{"formula": "KCdAs", "sg": "P4/nmm, No. 129", "xc": "r2SCAN", "total spin moment per formula unit [μB]": 0.00}
{"formula": "Sr6BiO8", "sg": "Fm-3m, No. 225", "xc": "r2SCAN", "remark": "the magnetic order is undecided", "magnetic moment [μB/formula unit]": 0.62}
{"formula": "ScAl(BO3)2", "sg": "R-3", "xc": "r²SCAN+rVV10", "net magnetic moment [μB/formula unit]": 0.00}
{"formula": "UFe3B2", "sg": "P6/mmm", "xc": "r2SCAN", "magnetic moment [μB/formula unit]": 1.23}
{"formula": "HfTiSn2O6", "sg": "R3, No. 146", "xc": "HSE06", "magnetic moment [μB/formula unit]": 0.00}
{"formula": "LiMg2Be2B", "sg": "R-3m, No. 166", "xc": "r2SCAN", "net magnetic moment [μB/formula unit]": 0.00}
{"formula": "SrGa12O19", "sg": "P63mc, No. 186", "xc": "r2SCAN", "magnetic moment [μB per formula unit]": 0.00}
{"formula": "VSnSe4", "sg": "P2/m, No. 10", "xc": "HSE06+D3(BJ)", "remark": "another spin order may be lower", "total magnetization [μB per formula unit]": 0.91}
{"formula": "Fe8Ti3O16", "sg": "P2/m, No. 10", "xc": "r²SCAN+U", "remark": "the magnetic order is undecided", "magnetic moment per formula unit [μB]": 20.00}
{"formula": "Sc8RuCu2", "sg": "C2/m, No. 12", "xc": "r2SCAN", "total spin moment [μB/formula unit]": 0.00}
{"formula": "MoNi12In3", "sg": "P4/mmm, No. 123", "xc": "r2SCAN", "total magnetic moment [μB/formula unit]": 1.1}
{"formula": "Li4WO5", "sg": "I4, No. 79", "xc": "r²SCAN+U", "magnetic moment per formula unit [μB]": 0.00}
{"formula": "LuCoTl2", "sg": "Pmma, No. 51", "xc": "r2SCAN", "remark": "the magnetic order is undecided", "net moment [μB/formula unit]": 1.62}
{"formula": "Pd2PtAu", "sg": "R-3m, No. 166", "xc": "r2SCAN", "net magnetic moment [μB/formula unit]": 0.97}
{"formula": "BaNiC2", "sg": "P4/nmm, No. 129", "xc": "r2SCAN", "total magnetic moment [μB per formula unit]": 0.00}
{"formula": "TiI2Cl", "sg": "Cmcm, No. 63", "xc": "r²SCAN+U+rVV10", "magnetic moment [μB/formula unit]": 0.00}